| Crystal | Space group | Theory | Result |
|---|---|---|---|
| Cu2CdGeS4 (copper cadmium germanium sulfide) | Pc | r2SCAN+rVV10 | unit cell volume (Z = 2) 313.0 Å³; volume per atom 19.56 Å³ |
| scandium aluminate perovskite | Pnma | optB86b-vdW | unit cell volume 187.4 Å³; number of formula units Z 4; volume per atom 9.370 Å³ |
| 2H-silicon | - | PET-OMat-S (machine-learned potential) | unit cell volume (4 atoms) 81.67 Å³ |
| S6SeTeW4 | Cm | r2SCAN+D3(BJ) | unit cell volume 466.2 Å³; number of formula units Z 2 |
| monoclinic lanthanum niobate | - | DFT-r2SCAN | unit cell volume (Z = 4) 335.7 Å³; volume per atom 13.99 Å³ |
| As3Ga4In2P3 | P1 | PET-OMAD-S+D3(BJ) (machine-learned potential) | unit cell volume 269.0 Å³; number of atoms in the cell 12; volume per atom 22.42 Å³ |
| Cd2HgS3 | Imm2 | DFT-PBEsol | unit cell volume (12 atoms) 300.4 Å³ |
| HgSe2Zn | P-4m2 | r2SCANh | unit cell volume (4 atoms) 103.1 Å³ |
| CrF6Rb3 | Fm-3m | PBE+U | unit cell volume 782.4 Å³; number of atoms in the cell 40 |
| AgBaOS | Pmmm | MACE-MPA-0 (machine-learned potential) | unit cell volume 89.85 Å³; number of formula units Z 1 |
| GaInSrZn2 | I4mm | DFT-r2SCAN | unit cell volume (Z = 2) 220.9 Å³; volume per atom 22.09 Å³ |
| CsBa3Ni8Ge2As6 | P4/mmm | DFT-r2SCAN | unit cell volume 417.4 Å³; number of formula units Z 1 |
| PtTl | P6/mmm | DFT-r2SCAN | unit cell volume 131.2 Å³; number of formula units Z 3 |
| Cd6S2Se3Te | Cm | Stillinger-Weber (force field) | unit cell volume 663.9 Å³; number of atoms in the cell 24 |
| Mg2Os2O7 | I4122 | DFT-r2SCAN | unit cell volume (Z = 4) 499.4 Å³; volume per atom 11.35 Å³ |
| ZrTiN2 | C2/m | DFT (LDA) | unit cell volume (24 atoms) 251.7 Å³ |
| Nb3Si8W | Immm | MACE-MPA-0 (machine-learned potential) | unit cell volume 343.0 Å³; number of atoms in the cell 24; volume per atom 14.29 Å³ |
| As2Ba3Be3H3P | R3 | SevenNet-l3i5 (machine-learned potential) | unit cell volume (hexagonal axes) 675.1 Å³; number of atoms in the cell 36 |
| Ba3Ge2 | P43212 | PET-OMAD-S (machine-learned potential) | unit cell volume (Z = 4) 657.7 Å³ |
| InAlBi2 | Cm | DFT-PBEsol | unit cell volume 279.1 Å³; number of formula units Z 2; volume per atom 34.89 Å³ |
| C4Si2Ta3Ti3 | P3m1 | DFT-r2SCAN | unit cell volume 149.3 Å³; number of atoms in the cell 12 |
| SiTa | P213 | DFT-PBEsol | unit cell volume 124.8 Å³; number of atoms in the cell 8 |
| CSi4Sn | Cm | HSE12s | unit cell volume 221.9 Å³; number of atoms in the cell 12 |
| As2O2Se | I4/mmm | SevenNet-0 (machine-learned potential) | unit cell volume 152.1 Å³; number of formula units Z 2 |
| AsCaMgSbSr | Cmc21 | r2SCAN+rVV10 | unit cell volume 589.0 Å³; number of formula units Z 4 |
| AlMoNiW5 | Pmm2 | DFT-HSE06 | unit cell volume 118.7 Å³; number of atoms in the cell 8 |
| YScAl6 | P-6m2 | DFT-r2SCAN | unit cell volume 147.4 Å³; number of formula units Z 1 |
| Ca5MgSe6 | C2/m | r2SCAN+rVV10 | unit cell volume 596.9 Å³; number of atoms in the cell 24; volume per atom 24.87 Å³ |
| CuFe2 | I4/mmm | DFT-r2SCAN | unit cell volume 71.58 Å³; number of atoms in the cell 6; volume per atom 11.93 Å³ |
| Ag7V18O48 | P1 | r2SCAN+U | unit cell volume (Z = 1) 916.9 Å³ |
| HgSTeZn | Pmm2 | Hartree-Fock+SOC | unit cell volume 233.4 Å³; number of formula units Z 2 |
| Si4TaV | P2 | DFT-r2SCAN | unit cell volume 243.5 Å³; number of formula units Z 3 |